Computed values

According to PET-OMAD-S (machine-learned potential), trigonal dititanium carbide [R-3m, #166] has a conventional cell volume (hexagonal axes, 9 atoms) of 116.4 Å³ and a volume per atom of 12.94 Å³.